Compound, Symmetry, Functional, Volume of the conventional unit cell [Å³], Number of atoms in the cell
CaZrPt2As2, P63/mmc, r2SCAN, 237.1, 12
tungsten sulfide selenide, "P3̄m1, trigonal", r2SCAN+rVV10, 116.3, 6